First-principles data

Calculations on F₂OSb₂Sr₂Ti₂ (I4/mmm) with r2SCAN yield a volume of the conventional unit cell of 355.2 Å³ and a number of atoms in the cell of 18.

Calculations on Cu₈Rh (I4/mmm) with HSE06 yield a volume of the conventional unit cell (Z = 2) of 219.4 Å³.

With r2SCANh, we obtain for NaCuCd3S4 (R3m) a volume of the unit cell (hexagonal axes) of 602.6 Å³ and a number of formula units Z of 3.

With WC, we obtain for cubic perovskite SrFeO3 (Pm-3m) a unit cell volume of 55.08 Å³ and a number of atoms in the cell of 5.

Calculations on CaLaO₂ (Fd3̄m) with r2SCAN yield a cell volume V (64 atoms) of 988.2 Å³.

With r2SCAN, we obtain for Y2Au4Zn (C2/m) a volume of the conventional unit cell of 289.2 Å³ and a number of formula units Z of 2.

Calculations on GaIn₄P₂Sb₃ (R3m) with vdW-DF-cx yield a volume of the unit cell (hexagonal axes) of 915.2 Å³ and a number of formula units Z of 3.

Calculations on Zr3TiO8 (I-42m) with PET-OMAD-S (machine-learned potential) yield a unit-cell volume of 261.3 Å³, a number of formula units Z of 2 and a volume per atom of 10.89 Å³.

With PET-MAD-S 1.6 (machine-learned potential), we obtain for Pb2SSe (I41/amd) a unit-cell volume of 450.4 Å³ and a number of atoms in the cell of 16.

With PBEsol, we obtain for CoRu₂Sn (Fm3̄m) a conventional cell volume (16 atoms) of 228.4 Å³.

Calculations on C16H12CdN10O6 (P-1) with r2SCAN+rVV10 yield a unit cell volume of 473.4 Å³ and a number of atoms in the cell of 45.

With r2SCAN+rVV10, we obtain for skippenite (Bi₂Se₂Te) (R3̄m) a cell volume V (hexagonal axes) of 464.1 Å³ and a number of atoms in the cell of 15.